Calculated properties

formula & space group & system & theory & remark & result \\
\hline
AlS$_6$Sc$_2$Y & #146 & - & r²SCAN & - & electron DOS mass m$_{de}$ 3.9 m_0; conduction-band effective DOS at room temperature 1.9e+20 cm⁻³; splitting between the lowest and second-lowest conduction bands 0.19 eV; effective mass of holes 0.89 m_0; m$_{dh}$* 0.99 m_0; effective valence band density of states (300 K) 2.5e+19 cm⁻³ \\
GaMo$_2$Ni & #216 & - & r2SCAN+rVV10 & - & cell volume per atom 14 Å3/atom \\
Lu$_5$NiPb$_3$ & #193 & - & r²SCAN & - & formation enthalpy -0.6 eV per atom \\
RbCuHgSiTe4 & P31 & temperature: 300 & Boltzmann equation in PET-MAD, on a structure that the potential relaxed and DFT didn't & - & direction-averaged lattice thermal conductivity at room temperature from the phonon BTE with a machine-learning interatomic potential 0.38 W/(m·K); largest eigenvalue of the κ$_l$ tensor at room temperature (MLIP + BTE) 0.39 W/(m·K); smallest principal value of the MLIP-based BTE lattice thermal conductivity tensor at room temperature 0.38 W/(m·K); ratio of maximum to minimum directional lattice thermal conductivity at room temperature from the Boltzmann transport equation with a machine learning interatomic potential 1.04; average isotopically pure lattice thermal conductivity at room temperature (BTE, machine-learning potential) 0.38 W/(m·K); mean relative phonon linewidth at room temperature (BTE, machine-learning potential) 6.48 % \\
Cu2ZnSiSe2Te2 & C2 & - & PET-OMat-S (machine-learned potential) & without LO-TO splitting & top zone-centre optical mode 360 cm⁻¹ \\
Ag$_2$SSe$_2$Te & #9 & - & r2SCAN+rVV10 & - & centroid of the Ag-projected phonon DOS 69 cm⁻¹; centroid of the Te-projected phonon DOS 118 cm⁻¹; centroid of the Se-projected phonon DOS 124 cm⁻¹; centroid of the S-projected phonon DOS 215 cm⁻¹ \\
tetragonal AuBr$_3$Cs perovskite & - & - & r2SCAN+SOC & The undoped crystal's own electrons and holes change the coefficient by 10 μV/K or more up to 10¹⁹ per cm³ at 600 K and up to 10¹⁹ at 900 K, and the second set's often at heavier doping and lower temperature too. Those values hang on the gap, and on giving electrons and holes the same relaxation time. r2SCAN usually makes a gap too narrow. HSE06 gives these bands a gap of 0.72 eV & 300 K thermoelectric power (TEP) without doping -32 μV/K; 600 K thermoelectric power (TEP) without doping -21 μV/K; 900 K thermoelectric power (TEP) without doping -14 μV/K \\
VW2MnB4 & Pmm2 & - & r²SCAN & - & manganese site moment 2.57 Bohr magnetons \\
Mo$_7$V & #123 & - & r²SCAN & - & phonon contribution to the basal-plane electrical resistivity at room temperature 6.316 μΩ cm; c-axis electron-phonon resistivity at room temperature 6.747 μΩ cm; total EPC strength λ 0.328; mean free path of electrons at room temperature 13.51 nm \\
CuF$_8$Hg$_2$Ni & #2 & - & r2SCAN+U & - & magnetization M 0.0 Bohr magnetons per atom \\
Lu$_3$O$_7$Ru & #38 & absolute temperature 300 K & r²SCAN & - & third-order force as a percentage of the second-order force for classical thermal displacements 15; percentage contribution of four-phonon processes to the scattering of heat-carrying phonons 9; tunnelling contribution as a percentage of thermal conductivity 17 \\
zinc-blende ZnS & #216 & interstitial Sb diffusion, +1 charge state & HSE & - & 3D migration barrier 0.84 eV \\
B$_6$Eu$_3$Rh$_8$ & #69 & - & r²SCAN & - & number of 2p electrons per boron atom in filled states 2.3; barycentre of the filled part of the B 2p band referenced to the Fermi energy -4.12 eV \\
CsEuO$_2$ & #194 & - & r²SCAN & - & number of 5p electrons per cesium atom in filled states 5.9; occupied Cs 5p band center relative to the valence band maximum -8.95 eV; number of 5d electrons per europium atom in filled states 1.2; occupied Eu 5d band center relative to the valence band maximum -2.58 eV; number of 4f electrons per europium atom in filled states 6.2; occupied Eu 4f band center relative to the valence band maximum -1.15 eV \\
Ba2Pd6InSb & R-3m & - & r²SCAN & - & minimum palladium–antimony bond distance d$_{min}$ 2.57 angstrom; minimum palladium–indium bond distance d$_{min}$ 2.65 angstrom; minimum barium–palladium bond distance d$_{min}$ 3.23 angstrom \\
Ca$_2$Ga$_4$Ni$_3$Rh & #115 & - & r²SCAN & - & EFG tensor eigenvalue V$_{zz}$ for Ca -0.30 ×10²¹ V/m²; EFG asymmetry (Ca) 0.95; Ca NQCC (absolute value) 0.299 MHz; frequency of the uppermost Ca NQR line 0.058 MHz; EFG tensor eigenvalue V$_{zz}$ for Rh 4.54 ×10²¹ V/m²; EFG asymmetry (Rh) 0.00 \\
Na2PdIn2O6 & C2/m & - & r²SCAN & - & EFG tensor eigenvalue V$_{zz}$ for Na -1.16 ×10²¹ V/m²; EFG asymmetry (Na) 0.32; Na NQCC (absolute value) 2.91 MHz; frequency of the uppermost Na NQR line 1.48 MHz; EFG tensor eigenvalue V$_{zz}$ for In 8.40 ×10²¹ V/m²; EFG asymmetry (In) 0.14 \\
LaMnRuSi$_2$ & #119 & - & r²SCAN & - & Fermi-level density of states 0.29 per eV per atom \\
a-Si$_{0.93}$Mg$_{0.07}$O$_{0.965}$N$_{0.643}$ & - & - & r2SCAN+rVV10 & a learned potential made the glass; this method failed its lab check; its conductivities tend to be low & κ$_{AF}$ at room temperature 1.05 W/(m·K); thermal diffusivity (300 K) 0.552 mm²/s \\
AlGa$_2$SbTe$_3$ & #8 & using the Ga$_2$AlAsTe$_3$ cell parameters & PBEsol0 & - & calculated minimum vertical band gap 1.531 eV \\
O$_4$TaV & #13 & - & r2SCAN+U & - & O a-axis RMS displacement at 298 K 0.072 angstrom; rms displacement u$_{rms}$ of O along [010] at T = 298 K 0.071 angstrom; square root of the c-axis mean-square displacement (MSD) of O at 298 K 0.069 angstrom \\
AgMo$_7$ & #123 & neutral Ag-site vacancy, Mo-rich environment, 32 atoms per supercell & r²SCAN & - & defect formation enthalpy ΔH$_f$ 3.4 eV \\
As$_2$BaCa & #187 & (10$\bar{1}$1) surface plane, outermost layer half a layer of As, subsurface Ca, from the bulk band edges & HSE & - & CBM depth below vacuum 3.3 eV \\
Cl$_6$Cu$_2$K$_2$Rb & #12 & - & r2SCAN+rVV10 & - & minimum copper–chlorine bond distance d$_{min}$ 2.19 angstrom; minimum potassium–chlorine bond distance d$_{min}$ 3.12 angstrom; minimum rubidium–chlorine bond distance d$_{min}$ 3.30 angstrom \\
Bi$_7$F$_{11}$O$_5$ & #5 & - & r²SCAN & - & formation enthalpy -2.2 eV per atom \\
Al$_3$In$_2$PdY$_3$ & #189 & - & GGA-PBEsol & - & bulk elastic modulus 86 GPa \\
AgAl$_3$Ti$_2$ & #166 & - & r²SCAN & - & ε″ (interband, 0.5 eV) 66; ε″ (interband, 0.75 eV) 42; ε″ (interband, 1 eV) 32; ε″ (interband, 1.25 eV) 27; ε″ (interband, 1.5 eV) 24; ε″ (interband, 2 eV) 18 \\
GaSe$_4$Y$_5$ & #87 & - & r²SCAN & - & shear modulus μ 47.6 GPa; Young's modulus (Y) 118 GPa; Poisson's ratio σ 0.24; ρ 5.64 g cm⁻³; bulk modulus −V(∂P/∂V) 75.2 GPa; A$_U$ 0.95 \\
Ca$_8$N$_5$ & #216 & - & r²SCAN & - & mean Bader atomic volume of calcium 16.0 Å³; mean Bader atomic volume of nitrogen 24.7 Å³ \\
ScPtGaAl & Cmc21 & Cd substituting for Al, 1 in 8 & r²SCAN & - & lattice constant a 4.199 angstrom; unit-cell parameter b 9.757 angstrom; c lattice constant 6.727 angstrom; average bond length at the dopant site (12 nearest neighbors) 2.972 angstrom; relative variation of the volume per atom 1.121 % \\
LaPd$_2$Pt & #123 & - & r²SCAN & - & EFG tensor eigenvalue V$_{zz}$ for La 3.08 ×10²¹ V/m²; EFG asymmetry (La) 0.00; La NQCC (absolute value) 15.4 MHz; frequency of the uppermost La NQR line 3.29 MHz; EFG tensor eigenvalue V$_{zz}$ for Pd -11.9 ×10²¹ V/m²; EFG asymmetry (Pd) 0.19 \\
Bi2MnTeO8 & Cmmm & - & HSE & - & max. abs. magnetic moment per Mn atom (within atomic spheres) 3.39 Bohr magnetons; max. abs. magnetic moment per O atom (within atomic spheres) 0.21 Bohr magnetons \\